1. chalcopyrite zinc germanium diarsenide, (1 1 0) surface: the study of adsorption in HSE06+D4 (starting from r2SCAN+rVV10's structures) O* adsorption energy ΔE_ads (hybrid DFT, HSE06+D4) 1.01 eV, S* adsorption energy ΔE_ads (hybrid DFT, HSE06+D4) -0.18 eV, E_ads(O) − E_ads(S) (HSE06+D4) 1.189 eV
2. C3Cr2Hf2 [C2/m, #12], (3 1 -1) surface: the study of adsorption in HSE06+D4 (starting from r2SCAN's structures) O* adsorption energy ΔE_ads (hybrid DFT, HSE06+D4) -2.50 eV
3. Hf6MgN3S6 [P-31m, #162], (0001) surface: the study of adsorption in HSE06+D4 (starting from r2SCAN's structures) O* adsorption energy ΔE_ads (hybrid DFT, HSE06+D4) 1.54 eV
4. AuSeTl [Cmcm, #63], (1 1 0) surface: the study of adsorption in HSE06+D4 (starting from r2SCAN's structures) O* adsorption energy ΔE_ads (hybrid DFT, HSE06+D4) 2.13 eV, S* adsorption energy ΔE_ads (hybrid DFT, HSE06+D4) 0.69 eV, E_ads(O) − E_ads(S) (HSE06+D4) 1.44 eV